* ZrHgS2 (P-1): vdW-DF3-opt2 cell volume 200.1 Å³, number of formula units Z 2
* ZnCaOTe (P6_3mc): r²SCAN unit-cell volume 171.2 Å³, number of formula units Z 2, volume per atom 21.40 Å³